Computed values

vdW-DF2 gives HfMn$_4$Zn (F-43m, No. 216) a density of states within about 0.4 eV of the Fermi level of 1.434 states/eV per atom.

DFT (r2SCAN) predicts that CaPb$_2$UO$_6$ (P2$_1$/c, No. 14) has a mean electron mass of 27.00 m_e.

r²SCAN+SOC predicts that Fe6RhPt5 (Immm) has a magnetic anisotropy constant of 9.14 MJ/m³, a magnetic anisotropy energy of 1.6 meV per magnetic atom, a magnetic anisotropy field of 15 T, a magnetic hardness parameter of 2.20, a bound on the energy product of 473 kJ/m³ and a spin magnetisation of 1.54 T.

r²SCAN+rVV10 predicts that Cs3Sn2Br4Cl3 (Immm) has an energy of formation of -1.6 eV/atom.